{"compound": "B2 AuMn", "space_group": "Pm3̄m, no. 221", "method": "DFT-PBE", "remark": "not the ground state", "total magnetic moment [μB per formula unit]": 4.15}
{"compound": "Ag3Co3Al2", "space_group": "Pm", "method": "DFT-HSE06", "remark": "another spin order may be lower", "total magnetic moment [μB per formula unit]": 4.93}
{"compound": "YNi3Co4O12", "space_group": "Im-3", "method": "r2SCAN+U", "total magnetic moment [μB per formula unit]": 1.0}
{"compound": "O₃₂RuSc₈V₇", "space_group": "C2, no. 5", "method": "DFT-r2SCAN", "total magnetic moment [μB per formula unit]": 0.00}
{"compound": "O₂Sr", "space_group": "I4/mmm, no. 139", "method": "DFT-r2SCAN", "total magnetic moment [μB per formula unit]": 0.00}
{"compound": "Ge₃PbSe₄", "space_group": "Pm, no. 6", "method": "r2SCAN+rVV10", "total magnetic moment [μB per formula unit]": 0.00}
{"compound": "Lu8Bi7TeO32", "space_group": "C2", "method": "r2SCANh", "total magnetic moment [μB per formula unit]": 0.00}
{"compound": "CuMoO₄", "space_group": "C2/c, no. 15", "method": "DFT-PBEsol", "total magnetic moment [μB per formula unit]": 0.87}
{"compound": "Fe₃O₄", "space_group": "F4̄3m, no. 216", "method": "DFT-PBEsol", "remark": "another spin order may be lower", "total magnetic moment [μB per formula unit]": 8.52}
{"compound": "FeNi₉Y₂", "space_group": "Immm, no. 71", "method": "DFT-r2SCAN", "total magnetic moment [μB per formula unit]": 6.07}
{"compound": "B₅BeMg₂", "space_group": "R3̄m, no. 166", "method": "DFT-r2SCAN", "total magnetic moment [μB per formula unit]": 0.00}
{"compound": "Ti2Nb2CuGe", "space_group": "F222", "method": "DFT-PBEsol", "total magnetic moment [μB per formula unit]": 0.00}
{"compound": "Br₅Cs₂SrTl", "space_group": "P1̄, no. 2", "method": "DFT-r2SCAN", "total magnetic moment [μB per formula unit]": 0.00}
{"compound": "F₅FeLi₂", "space_group": "C2/c, no. 15", "method": "PBE+U", "total magnetic moment [μB per formula unit]": 0.00}
{"compound": "Bi₅Fe₂O₁₂", "space_group": "C2/m, no. 12", "method": "r2SCAN+U", "remark": "the magnetic order is undecided", "total magnetic moment [μB per formula unit]": 9.00}
{"compound": "Be₃Si₃Ti₄", "space_group": "Pmmm, no. 47", "method": "DFT-r2SCAN", "total magnetic moment [μB per formula unit]": 0.00}
{"compound": "B₁₈C₂Ti₁₁", "space_group": "R3̄m, no. 166", "method": "DFT-r2SCAN", "total magnetic moment [μB per formula unit]": 0.00}
{"compound": "Sc3NbO", "space_group": "Pm-3m", "method": "DFT-r2SCAN", "total magnetic moment [μB per formula unit]": 1.03}
{"compound": "Ni₂O₃", "space_group": "R3̄c, no. 167", "method": "DFT-r2SCAN", "total magnetic moment [μB per formula unit]": 2.0}
{"compound": "CO", "space_group": "P2₁3, no. 198", "method": "r2SCAN+rVV10", "total magnetic moment [μB per formula unit]": 0.00}
{"compound": "Ca₂O₆RuTa", "space_group": "C2/m, no. 12", "method": "MS-PBEl", "remark": "another spin order may be lower", "total magnetic moment [μB per formula unit]": 1.0}
{"compound": "Be₁₂CuTi", "space_group": "Fm3̄c, no. 226", "method": "r2SCAN+rVV10", "total magnetic moment [μB per formula unit]": 0.00}
{"compound": "Cd₇LiO₃₂PdRh₁₅", "space_group": "R3m, no. 160", "method": "DFT-r2SCAN", "total magnetic moment [μB per formula unit]": 0.00}
{"compound": "Ca₆GaPd₂", "space_group": "Immm, no. 71", "method": "DFT-r2SCAN", "total magnetic moment [μB per formula unit]": 0.70}
{"compound": "Ni₇O₈", "space_group": "Fm3̄m, no. 225", "method": "r2SCAN+U", "total magnetic moment [μB per formula unit]": 0.00}
{"compound": "BC₃La₃", "space_group": "P4/mmm, no. 123", "method": "DFT-r2SCAN", "total magnetic moment [μB per formula unit]": 0.00}
{"compound": "MgSe", "space_group": "Pnma, no. 62", "method": "DFT-r2SCAN", "total magnetic moment [μB per formula unit]": 0.00}
{"compound": "HfPd2", "space_group": "I4/mmm", "method": "DFT-r2SCAN", "total magnetic moment [μB per formula unit]": 0.00}
{"compound": "LiMn₂S₄Y", "space_group": "P2/m, no. 10", "method": "DFT-r2SCAN", "total magnetic moment [μB per formula unit]": 0.00}
{"compound": "Cu₄FeS₅", "space_group": "I4̄, no. 82", "method": "DFT (LDA)", "total magnetic moment [μB per formula unit]": 2.37}
{"compound": "Mo₂Se₅TeV", "space_group": "Cm, no. 8", "method": "OFR2", "remark": "another spin order may be lower", "total magnetic moment [μB per formula unit]": 0.84}
{"compound": "CMoNb", "space_group": "Fdd2, no. 43", "method": "DFT-r2SCAN", "total magnetic moment [μB per formula unit]": 0.00}